DFT results

Q: What does DFT-r2SCAN give for ZrTi2Mn9 [C2/m]?
A: The cohesive energy of the solid is 3.72 eV/atom, the DOS(E_F) is 0.62 per eV per atom, the γ_bare is 17.6 mJ/(mol K²) and the crystal density is 6.39 g/cc.